Within r2SCAN+D3(BJ), Sc2BiAsO6 (space group R3m) is found to have an ε(0) of 12.

orthorhombic LiBaLaTe₃ (space group Cmcm) was studied in r2SCAN+rVV10, where its enthalpy of formation equals -1.8 eV/atom.

Within r2SCAN meta-GGA, stannite Cu₂CoSnSe₄ (T = 300 K) is found to have a frequency at which the normalised accumulated lattice thermal conductivity reaches 50% of 32 1/cm and a frequency at which the normalised accumulated lattice thermal conductivity reaches 90% of 75 1/cm.

Within r2SCAN meta-GGA, tetragonal Rh₅Pd (space group P4/mmm) is found to have an EFG Vzz (Pd) of 1.98 ×10²¹ V/m², an asymmetry parameter η of the Pd EFG tensor of 0.00, a magnitude of the Pd quadrupole coupling constant of 31.6 MHz and a highest pure quadrupole resonance frequency of palladium of 9.48 MHz.

Within r2SCAN meta-GGA, tetragonal TiNb₃W₂Al₂ (space group I4mm) is found to have an average DOS within approximately ±0.4 eV of the Fermi level of 0.578 states/eV per atom, a highest phonon frequency at q = 0 for the cell used in the calculation of 336.8 1/cm and a Ti₂WAl–Nb₂WAl mixing energy (P4/mmm endmembers as reference) of -19.34 meV atom⁻¹.

monoclinic InGaAlTe₃ (space group Cm) (+1.6% equibiaxial strain in (001)) was studied in PET-MAD-S 1.6+D3(BJ) (machine-learned potential), where its energy difference ΔE with respect to the unstrained lattice equals 2.909 meV atom⁻¹ and its mean in-plane stress σ∥ (positive = tensile) equals 0.856 GPa.

Within PET-MAD-S 1.6 (machine-learned potential), cubic Cs₃NaTe (space group Pm3̄m) is found to have a lowest zone-center optical phonon frequency (negative if imaginary) of 17.71 1/cm.

Within r2SCAN+rVV10, triclinic AuSCl (space group P1̄) is found to have a mean Bader charge on gold atoms of 0.45 e, a mean Bader charge on sulfur atoms of -0.05 e and a mean Bader charge on chlorine atoms of -0.40 e.

RaCr2(P2O7)2 (space group P-1) was studied in r2SCAN+U, where its net spin moment equals 0.0 μB/atom.

tetragonal Cu₅ZnAl₂ (space group I4₁/amd) was studied in r2SCAN meta-GGA, where its reflectivity (450 nm) equals 53 %, its reflectivity (550 nm) equals 38 %, its reflectivity (633 nm) equals 70 % and its reflectivity (650 nm) equals 82 %.

Within HSE06 hybrid DFT, rhombohedral CdInPS (space group R3m) (spin-unpolarized) is found to have a volume of 26 Å³ per atom.

orthorhombic TiVSe₂I₂ (space group Imm2) was studied in r2SCAN+rVV10, where its net spin moment equals 0.5 μB/atom.

Within r2SCAN meta-GGA, cubic Li₃Pb (space group Fm3̄m) is found to have a plasma frequency of 5.9 eV, a root-mean-square Fermi velocity of 0.88 ×10⁶ m/s, an electronic density of states N(EF) for both spin directions of 0.31 per eV per atom, an EPC constant λ of 0.49, a transport electron-phonon coupling constant of 0.48 and a λtr-weighted median phonon energy of 7.8 meV.

Within r2SCAN meta-GGA, monoclinic Ti₃CTe₃ (space group P2₁/m) is found to have an ε2 at 0.5 eV excluding the intraband (Drude) term of 27, an ε2 at 0.75 eV excluding the intraband (Drude) term of 16, an ε2 at 1 eV excluding the intraband (Drude) term of 13, an ε2 at 1.25 eV excluding the intraband (Drude) term of 19, an ε2 at 1.5 eV excluding the intraband (Drude) term of 17 and an ε2 at 2 eV excluding the intraband (Drude) term of 13.

Cu3Au-type TiPt₃ was studied in rev-vdW-DF2, where its enthalpy of formation equals -0.9 eV/atom.

tetragonal Ag₆SiO₄(SeO₄) (space group I4₁/amd) was studied in r2SCAN meta-GGA, where its closest Se–O contact distance equals 1.65 Å, its closest Si–O contact distance equals 1.65 Å and its closest Ag–O contact distance equals 2.20 Å.

monoclinic Rb₃PuO₄(OH)₂·H₂O (space group P2₁/c) was studied in r2SCAN meta-GGA, where its n-type DOS effective mass equals 19 m₀, its effective DOS Nc (T = 300 K) equals 2.1e+21 cm⁻³, its energy distance to the next-lowest conduction band with the same spin orientation equals 0.00 eV, its absolute energy difference between the majority- and minority-spin conduction band edges equals 0.07 eV, its hole DOS mass mdh equals 20 m₀ and its Nv at room temperature equals 2.2e+21 cm⁻³.

Within HSE06+SOC, LaZnPO (space group P4/nmm) is found to have a S (undoped, 900 K) of -296 μV/K.

TaW2Mo5 (space group I4/mmm) was studied in r2SCAN meta-GGA, where its mean interband ε″ (800–2500 nm) equals 27.

Within DFT (PBEsol), the (001) surface plane of tetragonal Pb₂SeTe (space group P4/nmm) (t_film = 12.6 Å) is found to have a CBM depth below vacuum of 3.9 eV.

BaSnP2 (space group I-42d) (temperature: 600, bands: hse06, carriers: electrons, doping: 19) was studied in strained cells' levels (r2SCAN, without spin-orbit coupling), where its deformation potential constant E1 for electrons equals 1.1 eV.

Within r2SCAN meta-GGA, a random substitutional alloy of Bi₂O₂.₈₃₃S₀.₁₆₇ (space group P2₁/c) is found to have a mixing energy of 23.2 meV atom⁻¹, a regular-solution coefficient of the mixing energy of 0.737 eV per shared site, a D_calc of 8.86 g/cm³ and a departure of the cell volume from Vegard's law (positive if larger) of 2.1 %.

Within r2SCAN meta-GGA, monoclinic CuGe₂P₃ (space group Cc) is found to have a copper phonon band centre of 160 1/cm, a germanium phonon band centre of 192 1/cm and a phosphorus phonon band centre of 314 1/cm.

Mg4Ag5Sn (space group P4/mmm) was studied in r2SCAN meta-GGA, where its DOS(EF) equals 0.25 per eV per atom.